Calculated properties

r²SCAN run on La2Si2O7 in P21/m finished: unit cell volume (22 atoms) = 325.9 Å³
r²SCAN run on Ca₃La₃Au₈ in R3, #146 finished: unit cell volume (hexagonal axes, Z = 3) = 1033 Å³
GGA-PBEsol run on Ca₂SbNbTe₆ in P3̄m1, #164 finished: unit cell volume = 336.6 Å³, number of formula units Z = 1
HSE run on vanadium dioxide in C2/m, #12 finished: unit cell volume (Z = 6) = 185.5 Å³